## InTe in Fm-3m
RPBE results
volume of the unit cell: 259.0 Å³
number of formula units Z: 4